Computed values

NaBa4B3N6 (Im-3m); r²SCAN; bulk elastic modulus: 68 GPa
AlTi4Se4S4 (F-43m); r²SCAN; bulk elastic modulus: 60 GPa
TaMnCoAl (F-43m); r²SCAN; bulk elastic modulus: 228 GPa
ZnInGaS4 (I-4); PET-OMAD-S (machine-learned potential); bulk elastic modulus: 41 GPa